Simulation summary

Ba6RuAu (space group R-3) by r2SCAN -> slope of ln(magnetic moment) vs. ln(volume) -0.87, bulk modulus 12.6 GPa
Co2TiIn (space group P4/mmm, #123) by r2SCAN -> slope of ln(magnetic moment) vs. ln(volume) 1.49, bulk modulus 139 GPa